compound & space group & method & unit cell volume [Å³] & number of atoms in the cell \\
\hline
H$_5$KMn$_2$ & No. 65 & DFT (r2SCAN) & 178.9 & 16 \\